DFT results

Formula; Symmetry; Case; Theory; Remark; Interaction energy of the pair (negative for attraction) [eV]
Al₁₀Ag₅Cd; #44; middle pair; PBEsol; doubtful: the cells may differ in a second way, such as a distortion that only some of them made, so their differences needn't come from the stated change; -0.042
Ni₅SbGe₂S₈; #111; middle pair; r2SCAN+SOC; doubtful: it includes the strain energy of another functional's geometry; -0.125